DFT results

compound & symmetry & functional & result \\
\hline
LiNaNb$_{2}$O$_{6}$ & R3, #146 & MACE-MPA-0+D3(BJ) (machine-learned potential) & cell volume V (hexagonal axes) 363.0 Å³; number of formula units Z 3 \\
Y2Sn & P-62m & DFT (r2SCAN) & unit cell volume 264.1 Å³; number of atoms in the cell 9 \\
CsMgZn3Sb3 & Pmm2 & hybrid DFT (HSE06) & unit cell volume 234.7 Å³; number of formula units Z 1 \\
PbMg3Zn12Te16 & I-4m2 & HSEsol & volume of the unit cell (Z = 2) 1910 Å³ \\